| Crystal | Space group | Theory | Result |
|---|---|---|---|
| Ag1 Cu1 In2 | P6̄m2 | DFT (PBEsol) | cell volume 74.61 Å³; number of formula units Z 1; volume per atom 18.65 Å³ |
| Dy2 Ga3 Pt4 | Cmce | r2SCAN meta-GGA | cell volume 637.9 Å³; number of atoms in the cell 36 |
| Ca2 La1 Mg3 | P4/mmm | DFT-LDA | cell volume 179.1 Å³; number of formula units Z 1 |
| Ca1 Cu3 Ga2 O12 Ru2 | Pn3̄ | r2SCAN+U | cell volume 400.8 Å³; number of atoms in the cell 40; volume per atom 10.02 Å³ |